r2SCAN+rVV10 with HSE06 band edges gives tetragonal AlInP2(100) [zincblende (110)] covered by tetragonal Si3Ge(112) [diamond structure (110)], lattice match 2 (remark: not checked against measurements) a valence-band edge of Si3Ge above that of AlInP2 of 0.80 eV and a conduction-band edge of Si3Ge above that of AlInP2 of -0.56 eV.

r2SCAN+rVV10 with HSE06 band edges gives rhombohedral gallium oxide (0001) covered by trigonal hafnium disulfide (0001) a valence-band edge of HfS2 above that of Ga2O3 of 0.32 eV and a conduction-band edge of HfS2 above that of Ga2O3 of -2.46 eV.

r2SCAN+rVV10 with HSE06 band edges gives cubic beryllium selenide (110) covered by cubic barium fluoride (110) a valence-band edge of BaF2 above that of BeSe of -4.04 eV and a conduction-band edge of BaF2 above that of BeSe of 1.45 eV.

r2SCAN+rVV10 with HSE06 band edges predicts that α-Cr2O3(01-12) covered by zinc-blende beryllium telluride (110) has a valence-band edge of BeTe above that of Cr2O3 of 2.65 eV and a conduction-band edge of BeTe above that of Cr2O3 of 0.488 eV.